Simulation summary

| Formula | Symmetry | Theory | Small-sphere absorption in water over the 400–700 nm range [μm²/μm³] | Small-sphere absorption in water over the 700–1350 nm range [μm²/μm³] |
|---|---|---|---|---|
| MgCo2Ga | P4/mmm | r2SCAN meta-GGA | 17 | 4.9 |